| Compound | Space group | System | Functional | Result |
|---|---|---|---|---|
| tolovkite (IrSbS) | - | element: Sb | r2SCAN, harmonic | upper edge divided by lower edge of the lowest-frequency gap in the r2SCAN phonon spectrum (set to 1 without a gap) 1.18; zero-point energy (r2SCAN) 39.5 meV per atom; S_vib(298 K, r2SCAN) 84.3 J/(mol K); r2SCAN Sb-projected mean phonon frequency ⟨ω⟩ 178 1/cm; antimony mean force constant ⟨F⟩ calculated with r2SCAN 253 N/m; RMS displacement of Sb along one axis at 0 K (r2SCAN) 0.03 Å |
| KCd₂ | Imma | temperature: 100 | self-consistent phonons (a learned potential corrected by r2SCAN, on DFT's structure as the potential relaxed it when warm) | vibrational entropy at 100 K from SCPH with an r2SCAN-corrected machine-learning potential 75.9 J/(mol K); dynamical stabilization temperature (SCPH, r2SCAN-corrected potential) 0.0 K |
| ordered ZnTe₀.₂₅Se₀.₇₅ | P-43m | - | PET-OMAD-S (machine-learned potential) | directionally averaged linear coefficient of thermal expansion (CTE) at 300 K 7.756 10⁻⁶/K; average Grüneisen parameter at 300 K 0.817; molar heat capacity at constant pressure and 300 K 47.84 J/(mol K); 298.15 K entropy 75.40 J/(mol K) |
| LiTlMgTe₂ | I-4m2 | element: Tl | r2SCAN+rVV10, harmonic | upper edge divided by lower edge of the lowest-frequency gap in the r2SCAN phonon spectrum (set to 1 without a gap) 1.07; zero-point energy (r2SCAN) 27.2 meV per atom; S_vib(298 K, r2SCAN) 225.5 J/(mol K); r2SCAN Tl-projected mean phonon frequency ⟨ω⟩ 25 1/cm; thallium mean force constant ⟨F⟩ calculated with r2SCAN 9 N/m |